Simulation summary

Formula  experiment  Functional  Computed least direct gap [eV]
chalcopyrite AlCuTe2  band gap = 2.06 eV (approximate)  HSE  2.26